Computed values

Ag3ScF6 (space group P6_322, no. 182)
functional: DFT-r2SCAN
remark: has imaginary modes
most imaginary phonon frequency: -20 cm-1
highest phonon frequency: 575 cm-1

TlRbLi2TeSe (space group Pm, no. 6), (001) biaxial strain, ε = -1.5%
functional: DFT-r2SCAN
calculated smallest direct gap: 1.866 eV